First-principles data

With r2SCAN+rVV10, we obtain for SiTe (space group Cmc21, No. 36) a unit cell volume of 229.4 Å³ and a number of formula units Z of 4.
With DFT (r2SCAN), we obtain for CdZnSSe (space group Pmm2, No. 25) a unit cell volume of 95.73 Å³ and a number of formula units Z of 1.
With r2SCAN+rVV10, we obtain for Tl2HgTe2 (space group I-42d) a cell volume of 693.6 Å³ and a number of formula units Z of 4.
With hybrid DFT (HSE06), we obtain for V3Cr3Ge2 (space group R32) a cell volume V (hexagonal axes, 24 atoms) of 292.8 Å³ and a volume per atom of 12.20 Å³.